{"compound": "Ni2Sc2O7", "space_group": "Fd-3m", "system": "substitutional zirconium impurity at the scandium site (Zr_Sc)", "method": "r2SCAN with HSE06 band edges", "remark": "further charges may be stable", "transition level above valence band (+1/0) [eV]": 1.97, "transition level below conduction band (+1/0) [eV]": 0.03}
{"compound": "orthorhombic antimony selenide", "system": "substitutional indium impurity at the antimony site (In_Sb), 4c lattice site at (0.36, 0.25, 0.96) in reduced coordinates", "method": "r2SCAN+rVV10 with HSE06 band edges", "remark": "further charges may be stable", "transition level above valence band (0/-2) [eV]": 1.17, "transition level below conduction band (0/-2) [eV]": 0.24}
{"compound": "silicon (Si)", "system": "chlorine-carbon pair (Cl_i–C_Si)", "method": "r2SCAN meta-GGA", "remark": "the host may rearrange around C_Si–Cl_i(0)", "transition level above valence band (+1/0) [eV]": 0.61, "transition level above valence band (0/-1) [eV]": 0.83}
{"compound": "cubic inverse perovskite Ca3GeO", "system": "substitutional arsenic impurity at the germanium site (As_Ge)", "method": "HSE06 hybrid DFT", "remark": "further charges may be stable", "transition level above valence band (+1/0) [eV]": 0.49, "transition level below conduction band (+1/0) [eV]": 0.00}